Computed values

Compound	Symmetry	Method	Result
CaGaNbOs	F4̄3m, cubic	LAK	unit cell volume 281.6 Å³; number of atoms in the cell 16; volume per atom 17.60 Å³
In3PSb2	P3m1	PET-OMat-S (machine-learned potential)	volume of the conventional unit cell (6 atoms) 198.5 Å³
B₃ErV	P2₁/m, monoclinic	PBE	unit cell volume 108.4 Å³; number of atoms in the cell 10
ordered In₀.₅Ga₀.₅Se	P4/mmm, tetragonal	PBEsol+D3(BJ)	cell volume 86.19 Å³; number of atoms in the cell 4; volume per atom 21.55 Å³
half-Heusler AuScSn	-	PET-OMat-S (machine-learned potential)	unit cell volume (12 atoms) 276.0 Å³; volume per atom 23.00 Å³
Bi₂HfO₆Pd	P2₁/c, monoclinic	r²SCAN	cell volume (Z = 2) 290.8 Å³
hexagonal-diamond Ge	P63/mmc	r²SCAN	unit cell volume 91.27 Å³; number of atoms in the cell 4
niobium oxyphosphate	P4/nmm, tetragonal	PET-OMAD-S (machine-learned potential)	conventional cell volume (14 atoms) 169.6 Å³; volume per atom 12.11 Å³
GaIn₃P₂Sb₂	R3m, rhombohedral	r²SCAN	unit-cell volume (hexagonal axes) 689.6 Å³; number of formula units Z 3; volume per atom 28.73 Å³
CuGaSr₂	R3m, rhombohedral	r2SCAN+SOC	cell volume V (hexagonal axes) 402.4 Å³; number of formula units Z 3
GeHf₂O₈Zr	Pmm2, orthorhombic	SevenNet-l3i5 (machine-learned potential)	cell volume V 134.6 Å³; number of atoms in the cell 12
calcium chloride	Fm3̄m, cubic	PW91	volume of the unit cell 305.7 Å³; number of atoms in the cell 12; volume per atom 25.47 Å³
CaIrO3-type ferric oxide	-	r2SCAN+U+rVV10	unit-cell volume (Z = 4) 189.4 Å³; volume per atom 9.470 Å³
Al₃GaSb₄	I4̄2m, tetragonal	r2SCAN+rVV10	volume of the unit cell 464.0 Å³; number of formula units Z 2
HgZr	P4/mmm, tetragonal	r²SCAN	cell volume V (2 atoms) 42.70 Å³
CN₃Nb₃Ta	P4mm, tetragonal	r²SCAN	volume of the conventional unit cell (8 atoms) 86.84 Å³; volume per atom 10.86 Å³